DFT results

Q: What does HSEsol give for ZrPd6Sb in P4/mmm, #123?
A: The conventional cell volume (Z = 1) is 124.4 Å³.

Task: estimate the DFT-PBEsol result for RbNaZn2P2 in P4mm, #99.
Answer: conventional cell volume (6 atoms) 132.8 Å³

Q: What does MACE-MPA-0 (machine-learned potential) give for NbAuAl in P6_3/mmc, #194?
A: The conventional cell volume (Z = 2) is 100.7 Å³.

Task: estimate the MACE-MPA-0 (machine-learned potential) result for CdZn2O3 in P3m1.
Answer: conventional cell volume 165.9 Å³, number of atoms in the cell 12 and volume per atom 13.83 Å³